Simulation summary

compound; symmetry; case; method; result
spinel magnesium gallate; -; -; DFT-PBEsol; Γ-point frequency of the computational cell's topmost phonon branch 679.1 cm-1
CaInAlCl6; #149; -; DFT (r2SCAN); Γ-point frequency of the computational cell's topmost phonon branch 336.0 cm-1
Mg4AlGa3As4O4; #1; -; DFT-PBEsol; "Γ-point frequency of the computational cell's topmost phonon branch 588.4 cm-1; mixing energy relative to MgGaAsO and MgAlAsO in the Pca21 structure 0.583 meV per atom; m_h* (harmonic average over directions) 1.737 m0"
CeZrPd2Sb2; #12; +3% [11-20] uniaxial strain; SevenNet-l3i5 (machine-learned potential); "Γ-point frequency of the computational cell's topmost phonon branch 169.2 cm-1; elastic strain energy 5.619 meV per atom; applied uniaxial stress (σ > 0 for tension) 2.716 GPa"
MgCdSe2; #141; -; DFT-PBEsol; Γ-point frequency of the computational cell's topmost phonon branch 214.3 cm-1
SrPbCa2Zn2S6; #38; -; SevenNet-0 (machine-learned potential); Γ-point frequency of the computational cell's topmost phonon branch 283.3 cm-1
CoNiCuSn; #47; -; MACE-MPA-0 (machine-learned potential); "Γ-point frequency of the computational cell's topmost phonon branch 242.4 cm-1; mixing energy relative to Ni2CuSn and Co2CuSn in the P4/mmm structure 1.491 meV per atom"